Calculated properties

According to r²SCAN, a small hole polaron in AgBiCr2O8 (silver bismuth chromium oxide) (space group I-4) (remark: By its imaginary polar vibration the perfect crystal would distort at 0 K, and these numbers are for the undistorted form) has a self-trapping energy EST of 0.42 eV, a trap level above the valence band edge of 1.00 eV, a distortion energy E_dist of 0.58 eV and a hopping barrier of 0.15 eV.